First-principles data

## MnFe3Si8 (space group No. 123)
r2SCAN results
modulus of rigidity (G): 125 GPa
modulus of elasticity: 309 GPa
negative ratio of transverse to axial strain: 0.23
D_calc: 4.99 g/cm3
K: 188 GPa
AU: 0.29